Calculated properties

## Nb2NiPt9 in P4/mmm
r²SCAN results
formation energy relative to the convex hull: 12 meV/atom
energy of cohesion: 6.24 eV atom⁻¹
electronic DOS g(E$_{F}$): 0.49 per eV per atom
bare electronic specific heat coefficient γ: 13.8 mJ/(mol K²)
density: 18.14 g/cm^3
formation energy E$_{f}$ calculated with spin–orbit coupling (SOC): -0.501 eV atom⁻¹

## Sc5ZrAl2 in Pbam
r²SCAN results
formation energy relative to the convex hull: 42 meV/atom
energy of cohesion: 4.38 eV atom⁻¹
electronic DOS g(E$_{F}$): 0.94 per eV per atom
bare electronic specific heat coefficient γ: 17.68 mJ/(mol K²)
density: 3.56 g/cm^3

## LaPd7As2 in I4/mmm
r²SCAN results
formation energy relative to the convex hull: 76 meV/atom
energy of cohesion: 4.39 eV atom⁻¹
electronic DOS g(E$_{F}$): 0.41 per eV per atom
bare electronic specific heat coefficient γ: 9.6 mJ/(mol K²)
density: 9.76 g/cm^3

## Y3TaO7 in C2221
r2SCAN, quasi-harmonic to first order, at constant pressure, with the electrons' part, if any results
r2SCAN-calculated heat capacity Cp at room temperature: 218 J/(mol K)

## VNiPtSi$_{3}$ in I2$_{1}$2$_{1}$2$_{1}$, #24
PBEsol+DMFT results
electronic specific heat coefficient C$_{el}$/T: 13.260 mJ/(mol K²)

## L12 VPt$_{3}$
PBEsol+DMFT results
electronic specific heat coefficient C$_{el}$/T: 41.16 mJ/(mol K²)

## V5Al in Cmmm, on the lattice of Nb5Al
PBEsol+DMFT results
electronic specific heat coefficient C$_{el}$/T: 45.246 mJ/(mol K²)

## LaNiO3 in R-3c
r2SCAN, harmonic, at constant volume results
harmonic heat capacity at 298 K by r2SCAN: 103.0 J/(mol K)

## InGaAl2O6 in C2/c
r²SCAN results
constant-volume heat capacity (Cv, 50 K): 22 J/(mol K)
constant-volume heat capacity (Cv, 100 K): 61 J/(mol K)
constant-volume heat capacity (Cv, 200 K): 130 J/(mol K)
constant-volume heat capacity (Cv, 298 K): 174 J/(mol K)
constant-volume heat capacity (Cv, 600 K): 225 J/(mol K)
constant-volume heat capacity (Cv, 1000 K): 240 J/(mol K)

## ZrPd$_{5}$Au$_{6}$ in Cmmm, #65
r²SCAN results
formation energy relative to the convex hull: 42 meV/atom
energy of cohesion: 4.21 eV atom⁻¹
electronic DOS g(E$_{F}$): 0.41 per eV per atom
bare electronic specific heat coefficient γ: 11.6 mJ/(mol K²)
density: 15.08 g/cm^3
formation energy E$_{f}$ calculated with spin–orbit coupling (SOC): -0.328 eV atom⁻¹

## V$_{2}$FeIr$_{3}$ in Cmmm, #65
PBEsol+DMFT results
electronic specific heat coefficient C$_{el}$/T: 18.858 mJ/(mol K²)

## Sr5PbP2 in I4/mcm
r2SCAN+rVV10 results
formation energy relative to the convex hull: 0.0 meV/atom
energy of cohesion: 3.56 eV atom⁻¹
electronic DOS g(E$_{F}$): 0.04 per eV per atom
bare electronic specific heat coefficient γ: 0.72 mJ/(mol K²)
density: 4.48 g/cm^3
formation energy E$_{f}$ calculated with spin–orbit coupling (SOC): -1.081 eV atom⁻¹

## SrCaNb2O6 in I-42m, (100) surface, 8.4 Å film
PBEsol+DMFT results
electronic specific heat coefficient C$_{el}$/T: 20.58 mJ/(mol K²)

## Ag$_{2}$HgGeSeS$_{3}$ in Cm, #8
r²SCAN results
constant-volume heat capacity (Cv, 50 K): 81.6 J/(mol K)
constant-volume heat capacity (Cv, 100 K): 130.4 J/(mol K)
constant-volume heat capacity (Cv, 200 K): 172.8 J/(mol K)
constant-volume heat capacity (Cv, 298 K): 186.4 J/(mol K)
constant-volume heat capacity (Cv, 600 K): 196.0 J/(mol K)
constant-volume heat capacity (Cv, 1000 K): 198.4 J/(mol K)

## IrCu$_{2}$Ni in I4/mmm, #139, (100) biaxial strain, ε = -2.4%
PBEsol+DMFT results
electronic specific heat coefficient C$_{el}$/T: 20.924 mJ/(mol K²)

## La$_{2}$InAl$_{3}$ in Fmmm, #69
r²SCAN results
formation energy relative to the convex hull: 22 meV/atom
energy of cohesion: 4.06 eV atom⁻¹
electronic DOS g(E$_{F}$): 0.50 per eV per atom
bare electronic specific heat coefficient γ: 7.08 mJ/(mol K²)
density: 4.92 g/cm^3